Crystal  Symmetry  Case  Method  Remark  Result
Pd₉Si₂  Pnma, no. 62  -  r²SCAN  -  calculated energy gap 0.00 eV
CdNbO3  R-3  -  MACE-MPA-0 (machine-learned potential)  -  formation energy -2.02 eV per atom
LuBrI₂  P2₁/m, no. 11  -  rVV10  -  softest optical mode frequency at q = 0 (negative if unstable) 34.33 cm⁻¹
monoclinic Mo₂ZrO₈  C2/c, no. 15  -  r²SCAN  -  conduction-band effective mass 2.00 m₀
HfTe4  P4/mcc  -  r2SCAN+rVV10  -  formation energy -0.58 eV per atom
Ti₄SrO₈  P-1, no. 2  neutral Va_O, site 2i at 0.32 0.19 0.33, O-rich  r2SCAN+U  -  total moment difference (final − initial) 0.0 μ_B
Cs3NiH5  P4/mbm  -  r²SCAN  -  cohesive energy 2.29 eV per atom; density ρ 3.84 g cm⁻³
Al₃Ru₂Mg  P4/mmm, no. 123  -  HSE06  doubtful  DOS within ~0.4 eV of E_F 0.167 states/eV per atom
Tl2Sc2ZrSe6  C2/m  -  HSE06  -  calculated E_g^dir 1.97 eV; calculated fundamental gap including spin–orbit effects 1.23 eV; calculated spin-orbit-corrected direct band-gap energy 1.89 eV
amorphous Ta0.7Sc0.3O2.2 on GaN  -  -  r2SCAN with hybrid band edges  a learned potential made the glass  valence-band offset ΔE_v (barrier for holes) 1.11 eV
O3-CoNaO₂  -  +1% biaxial strain in the (0001) plane  LDA  -  cell volume per atom 9.0 Å^3/atom
Ca4Zn3Ge  R-3m  -  r²SCAN  -  ρλ along the worst axis 14.4 ×10⁻¹⁶ Ω m²
MgS  F-43m  -  r²SCAN  -  aa component of the lattice thermal conductivity tensor at 300 K (BTE with r2SCAN force constants) 43.24 W/(m K); component of the lattice thermal conductivity tensor along b at 300 K (DFT-r2SCAN, BTE) 43.24 W/(m K); lattice thermal conductivity along the c axis at 300 K (BTE, r2SCAN) 43.24 W/(m K); MFP below which phonons contribute 50% of κ_lat at 300 K (r²SCAN, BTE) 65.6 nm; isotopically pure average lattice thermal conductivity at 300 K (r2SCAN, BTE) 45.90 W/(m K); fractional four-phonon contribution to the inverse lifetime of heat-carrying phonons at 300 K from Boltzmann transport theory at the r2SCAN level 11.8 %
cubic CsCl(110) with a cubic TlBr(110) overlayer  -  -  r2SCAN+rVV10 with HSE06 band edges  -  valence band step from CsCl to TlBr 1.61 eV; conduction band step from CsCl to TlBr -3.13 eV
YZnGa  P63/mmc  -  r²SCAN  -  L* 73; a* 7; CIELAB b* 7; CIE 1976 a,b chroma 10
Pt₆Rh₅Mn  Immm, no. 71  -  r²SCAN  -  ⟨q_Bader⟩(Mn) 1.05 e; ⟨q_Bader⟩(Rh) 0.15 e; ⟨q_Bader⟩(Pt) -0.30 e